We ran DFT (r2SCAN) on Ga2O7Ti2 in P21/c and found that its M_tot is 0.00 μB per formula unit.
When Mn3O4Zn in P21 is calculated with DFT (r2SCAN), the M_tot is 0.00 μB per formula unit.
When Bi4CdTe7 in P-3m1 is calculated with optB86b-vdW, the M_tot is 0.00 μB per formula unit.
When Cs2Cu2HgS2Se in Cmcm is calculated with r²SCAN+rVV10, the M_tot is 0.00 μB per formula unit.
When RuAl2Sn4 in Cmcm is calculated with DFT (r2SCAN), the M_tot is 0.00 μB per formula unit.
We ran DFT (r2SCAN) on Au3Cr2FeHf3Si6 in F222 (remark: another spin order may be lower) and found that its M_tot is 8.82 μB per formula unit.
When Ag2HfO3 in Immm is calculated with DFT (r2SCAN), the M_tot is 0.00 μB per formula unit.
When CsKCo2Br8 in P-1 is calculated with r²SCAN+U+rVV10, the M_tot is 0.00 μB per formula unit.
When Ca3NPt in Pm-3m is calculated with r²SCAN+rVV10, the M_tot is 0.00 μB per formula unit.
We ran vdW-DF-cx on CCl2Mo2 in P-3m1 and found that its M_tot is 0.00 μB per formula unit.
We ran DFT (r2SCAN) on MoNi in P21/m and found that its M_tot is 0.00 μB per formula unit.
We ran DFT (r2SCAN) on MnTe in I-4m2 and found that its M_tot is 0.00 μB per formula unit.